Calculated properties

According to HSE12, monoclinic MnFeCo3PtNi2 (space group No. 10) has a D(E) averaged from about 0.2 eV below to about 0.2 eV above EF of 0.218 states/eV per atom, a spin polarisation near the Fermi level of -31.52 % and a maximum atom-resolved spin moment of 3.972 Bohr magnetons.
According to DFT-PBEsol, tetragonal CaYTiPt2 (space group No. 119) has a D(E) averaged from about 0.2 eV below to about 0.2 eV above EF of 0.816 states/eV per atom, a VRH shear modulus G of 23.49 GPa, an aggregate Young's modulus Y (VRH) of 65.27 GPa, a single-crystal elastic constant C11 of 121.5 GPa, a single-crystal elastic constant C12 of 83.57 GPa and a single-crystal elastic constant C13 of 84.67 GPa.
According to DFT-PBEsol, trigonal Dy2CN2O2 (space group No. 164) (constrained to the La2CN2O2 lattice) has a D(E) averaged from about 0.2 eV below to about 0.2 eV above EF of 2.016 states/eV per atom, a spin polarisation near the Fermi level of -100 % and a maximum atom-resolved spin moment of 4.808 Bohr magnetons.
At the DFT-PBEsol level, orthorhombic LaLu5IrSe2 (space group No. 38) shows a D(E) averaged from about 0.2 eV below to about 0.2 eV above EF of 0.717 states/eV per atom.
According to r2SCAN+D3(BJ), 3R-TaS2 ((0001) biaxial strain, ε = +0.5%) has a D(E) averaged from about 0.2 eV below to about 0.2 eV above EF of 0.759 states/eV per atom, a mean carrier speed at the Fermi energy of 2.647 10⁵ m/s, an energy relative to the unstrained structure of 0.810 meV per atom and a half-trace of the in-plane stress tensor (compression negative) of 1.375 GPa.
According to DFT (r2SCAN), orthorhombic Cd2LaRh (space group No. 63) (uniaxial strain ∥ [010]: +2%) has a D(E) averaged from about 0.2 eV below to about 0.2 eV above EF of 0.531 states/eV per atom, an energy relative to the unstrained structure of 2.769 meV per atom and an applied uniaxial stress (σ > 0 for tension) of 2.060 GPa.
At the HISS level, orthorhombic TaW2Mo (space group No. 71) (P = 16 GPa) shows a D(E) averaged from about 0.2 eV below to about 0.2 eV above EF of 0.290 states/eV per atom and a mean carrier speed at the Fermi energy of 8.891 10⁵ m/s.
At the hybrid DFT (HSE06) level, tetragonal FeIrCu2 (space group No. 99) (remark: not the ground state) shows a D(E) averaged from about 0.2 eV below to about 0.2 eV above EF of 0.517 states/eV per atom, a spin polarisation near the Fermi level of -25.07 % and a maximum atom-resolved spin moment of 3.398 Bohr magnetons.
At the DFT (r2SCAN) level, inverse Heusler Mn2CoGe (space group F-43m) (+1.2% uniaxial strain along [110]) shows a D(E) averaged from about 0.2 eV below to about 0.2 eV above EF of 0.891 states/eV per atom, a mean carrier speed at the Fermi energy of 2.848 10⁵ m/s, a spin polarisation near the Fermi level of -42.83 % and a maximum atom-resolved spin moment of 3.042 Bohr magnetons.
According to DFT-PBEsol, trigonal V2Fe (space group No. 164) (P = 7.5 GPa) has a D(E) averaged from about 0.2 eV below to about 0.2 eV above EF of 0.566 states/eV per atom.
According to optB86b-vdW, tetragonal WRu2Ni (space group No. 123) (uniaxial strain ∥ [001]: +2%) has a D(E) averaged from about 0.2 eV below to about 0.2 eV above EF of 0.659 states/eV per atom, a mean carrier speed at the Fermi energy of 4.265 10⁵ m/s, an energy relative to the unstrained structure of 3.900 meV per atom and an applied uniaxial stress (σ > 0 for tension) of 4.937 GPa.
At the TM level, hexagonal TaZrCGe (space group No. 187) (constrained to the HfZrCGe lattice) shows a D(E) averaged from about 0.2 eV below to about 0.2 eV above EF of 0.564 states/eV per atom.
According to WC, cubic ZnRh2 (space group No. 227) (constrained to the MgRh2 lattice) (remark: doubtful) has a D(E) averaged from about 0.2 eV below to about 0.2 eV above EF of 1.223 states/eV per atom.
According to DFT-PBEsol, Au8Sn (space group I4/mmm) (on the lattice of Pt8Sn) (remark: doubtful) has a D(E) averaged from about 0.2 eV below to about 0.2 eV above EF of 0.268 states/eV per atom.
According to DFT-PBEsol, rhombohedral InSnSb (space group No. 160) has a D(E) averaged from about 0.2 eV below to about 0.2 eV above EF of 0.427 states/eV per atom.
At the HSEsol level, tetragonal W2IrRh (space group No. 123) shows a D(E) averaged from about 0.2 eV below to about 0.2 eV above EF of 0.316 states/eV per atom, a mean carrier speed at the Fermi energy of 9.768 10⁵ m/s, a VRH shear modulus G of 212.4 GPa, an aggregate Young's modulus Y (VRH) of 535.0 GPa, a single-crystal elastic constant C11 of 780.3 GPa and a single-crystal elastic constant C12 of 94.65 GPa.
At the MS-PBEl level, tetragonal La3Mn2N3P2 (space group No. 139) shows a D(E) averaged from about 0.2 eV below to about 0.2 eV above EF of 0.143 states/eV per atom, a spin polarisation near the Fermi level of 28.83 % and a maximum atom-resolved spin moment of 1.890 Bohr magnetons.
At the DFT (r2SCAN) level, a (110) slab of tetragonal ordered Zr0.5Ti0.5Pd (space group No. 123) (8.7 Å thick film) shows a D(E) averaged from about 0.2 eV below to about 0.2 eV above EF of 1.001 states/eV per atom.
At the DFT (r2SCAN) level, rhombohedral V2IrC (space group No. 160) shows a D(E) averaged from about 0.2 eV below to about 0.2 eV above EF of 0.505 states/eV per atom and a mean carrier speed at the Fermi energy of 3.195 10⁵ m/s.
At the DFT-PBEsol level, tetragonal SrCaCd (space group No. 129) shows a D(E) averaged from about 0.2 eV below to about 0.2 eV above EF of 1.102 states/eV per atom.
According to DFT (LDA), orthorhombic Nb2Ru5Al (space group No. 47) has a D(E) averaged from about 0.2 eV below to about 0.2 eV above EF of 0.905 states/eV per atom.
At the TM level, rhombohedral Ti2GaN (space group No. 166) (+1.5% shear deformation between [1-100] and [0001]) shows a D(E) averaged from about 0.2 eV below to about 0.2 eV above EF of 0.404 states/eV per atom, a mean carrier speed at the Fermi energy of 3.527 10⁵ m/s, an energy relative to the unstrained structure of 1.107 meV per atom and a shear stress of 1.758 GPa.
At the r2SCAN+D3(BJ) level, tetragonal BaPtIn3 (space group No. 107) shows a D(E) averaged from about 0.2 eV below to about 0.2 eV above EF of 0.461 states/eV per atom.
According to DFT (r2SCAN), AuCu (space group Pm-3m) (-2.4% biaxial strain in the (001) plane) has a D(E) averaged from about 0.2 eV below to about 0.2 eV above EF of 0.289 states/eV per atom, a mean carrier speed at the Fermi energy of 11.06 10⁵ m/s and a half-trace of the in-plane stress tensor (compression negative) of 0.793 GPa.
According to DFT (LDA), tetragonal Nb2N (space group No. 136) has a D(E) averaged from about 0.2 eV below to about 0.2 eV above EF of 0.702 states/eV per atom.
At the DFT (LDA) level, Pt5Au (space group P4/mmm) (at 10 GPa) shows a D(E) averaged from about 0.2 eV below to about 0.2 eV above EF of 1.405 states/eV per atom.
According to DFT (r2SCAN), orthorhombic Zr3MoCN3 (space group No. 38) has a D(E) averaged from about 0.2 eV below to about 0.2 eV above EF of 0.329 states/eV per atom.
At the r2SCAN+rVV10 level, a (010) slab of orthorhombic NbNiGe (space group No. 62) (5.6 Å thick film) shows a D(E) averaged from about 0.2 eV below to about 0.2 eV above EF of 0.724 states/eV per atom.
According to DFT-PBEsol, TaHfMo2P4 (space group Pmm2) has a D(E) averaged from about 0.2 eV below to about 0.2 eV above EF of 0.354 states/eV per atom, a VRH shear modulus G of 127.5 GPa, an aggregate Young's modulus Y (VRH) of 316.4 GPa, a polycrystalline Poisson's ratio ν (Hill average) of 0.241, a polycrystalline P-wave velocity of 6.367 km/s and a polycrystalline shear wave velocity of 3.722 km/s.
According to hybrid DFT (HSE06), the (10-10) surface of Ta2AlC MAX phase (space group P63/mmc) (5.3 Å film) (remark: doubtful) has a D(E) averaged from about 0.2 eV below to about 0.2 eV above EF of 0.323 states/eV per atom.
At the hybrid DFT (HSE06) level, cubic RhPtNiGa (space group No. 216) (remark: doubtful: the cells may be in different spin or electronic states, so their differences needn't come from the stated change) shows a D(E) averaged from about 0.2 eV below to about 0.2 eV above EF of 0.655 states/eV per atom, a spin polarisation near the Fermi level of -82.76 % and a maximum atom-resolved spin moment of 1.118 Bohr magnetons.
According to hybrid DFT (HSE06), tetragonal Cr3FeAl4 (space group No. 123) (remark: not the ground state) has a D(E) averaged from about 0.2 eV below to about 0.2 eV above EF of 0.269 states/eV per atom, a spin polarisation near the Fermi level of 21.43 % and a maximum atom-resolved spin moment of 3.651 Bohr magnetons.